- Pb2TeSe6 (P-31m, trigonal): rev-vdW-DF2 unit-cell volume 235.4 Å³, number of atoms in the cell 9
- Zn6Bi (P-3, trigonal): DFT (r2SCAN) unit cell volume 262.5 Å³, number of formula units Z 2